Simulation summary

- orthorhombic BaSeBr in Immm: SevenNet-0 (machine-learned potential) unit cell volume (12 atoms) 450.1 Å³
- tetragonal CuTlSe₂ in I4̄2d: HSE06+D3 unit cell volume 392.3 Å³, number of atoms in the cell 16
- TaNbP2 in Pc: LAK unit cell volume 129.7 Å³, number of formula units Z 2
- rhombohedral CuKRb₂Cs₂As₂ in R3̄m: MACE-MPA-0 (machine-learned potential) unit cell volume (hexagonal axes, 24 atoms) 892.6 Å³
- hexagonal CuLi₂P in P6₃/mmc: r2SCAN+rVV10 unit cell volume 106.1 Å³, number of atoms in the cell 8
- Hf2VS3Te3 in Cm: rev-vdW-DF2 (remark: doubtful) unit cell volume 432.0 Å³, number of formula units Z 2
- OsFeSb3As in Pm: PBEsol unit cell volume 115.1 Å³, number of atoms in the cell 6
- tetragonal NbYO₄ in I4₁/amd: HSE06 unit cell volume (Z = 4) 348.5 Å³
- colquiriite-type AlSrLiF₆: r2SCAN0 unit cell volume (18 atoms) 225.0 Å³, volume per atom 12.50 Å³
- rhombohedral SrSi₉ in R3̄m: r2SCAN unit cell volume (hexagonal axes, Z = 6) 1270 Å³
- CaIrGa3 in I4mm: r2SCAN unit cell volume (10 atoms) 192.5 Å³
- tetragonal BeSiSb₂ in I4̄2d: r2SCAN unit cell volume 393.1 Å³, number of atoms in the cell 16
- tetragonal PtNiPd₂Ge₂ in P4̄m2: PBEsol unit cell volume (Z = 1) 86.51 Å³, volume per atom 14.42 Å³
- trigonal Pt₂SeS₃ in P3̄m1: rev-vdW-DF2 unit cell volume 226.7 Å³, number of formula units Z 2
- trigonal Hg₈S₅Te₃ in P3m1: r2SCAN+D3(BJ) unit cell volume 462.2 Å³, number of formula units Z 1
- cubic CoFeTaSi in F4̄3m: PET-OMat-S (machine-learned potential) unit cell volume (Z = 4) 202.1 Å³